| crystal | space group | method | result |
|---|---|---|---|
| Cs2GeI2Br2 | I4/mmm | HSE06 hybrid DFT | calculated E_g^dir 1.76 eV; calculated fundamental gap including spin–orbit effects 1.67 eV; calculated min. direct gap (incl. SOC) 1.67 eV |
| Sn2MgNa2S6 | C2/m | HSE06 hybrid DFT | calculated E_g^dir 2.85 eV; calculated fundamental gap including spin–orbit effects 2.58 eV; calculated min. direct gap (incl. SOC) 2.85 eV |
| FeCuF6 | R-3 | r2SCAN+U | calculated E_g^dir 1.90 eV |
| FrRbTe2 | Pnma | r2SCAN+rVV10 | calculated E_g^dir 1.17 eV; calculated fundamental gap including spin–orbit effects 0.69 eV; calculated min. direct gap (incl. SOC) 1.07 eV |